- TiBe₂C₂ in P-3m1, trigonal: optB86b-vdW magnetic moment per formula unit 0.00 μB
- K₁₂WO₆ in Im-3m, cubic: DFT-r2SCAN magnetic moment per formula unit 1.47 μB
- CuBrCl₅ in P-1, triclinic: r2SCAN+rVV10 (remark: the magnetic order is undecided) magnetic moment per formula unit 1.00 μB
- CsAgPuCl5 in C2/c: r2SCAN+rVV10 magnetic moment per formula unit 5.00 μB
- Sm₂Si₂O₇ in Fd-3m, cubic: DFT-r2SCAN (remark: 4f moments left out) magnetic moment per formula unit 0.00 μB
- YSb₂O₄Cl in P4/mmm, tetragonal: DFT-r2SCAN magnetic moment per formula unit 0.00 μB
- NiAg₃ in C2/m, monoclinic: DFT (LDA) magnetic moment per formula unit 0.00 μB
- Mg2RhAl in P63/mmc: DFT-r2SCAN magnetic moment per formula unit 0.00 μB
- BeP₂O₆ in P4₃2₁2, tetragonal: r2SCAN+rVV10 magnetic moment per formula unit 0.00 μB
- PuZn₂ in Fd-3m, cubic: PBEsol+SOC (remark: other calculations of this phase find no net moment) magnetic moment per formula unit 4.94 μB
- Ga₄SbAs₃ in P-43m, cubic: r2SCAN+rVV10 magnetic moment per formula unit 0.00 μB
- CoNi₂Cu in P4mm, tetragonal: DFT-PBEsol (remark: another spin order may be lower) magnetic moment per formula unit 2.86 μB
- MnFeS2 in P-4m2: rev-vdW-DF2+SOC (remark: doubtful: the run may have ended in a false, metastable or unconverged electronic or spin state) magnetic moment per formula unit 0.87 μB
- Pb16Ti7SnO32 in Cm: r2SCANh magnetic moment per formula unit 0.00 μB
- K₂SnH₆ in Fm-3m, cubic: r2SCAN+rVV10 magnetic moment per formula unit 0.00 μB
- Au₃Zn in Pm-3m, cubic: DFT-r2SCAN magnetic moment per formula unit 0.00 μB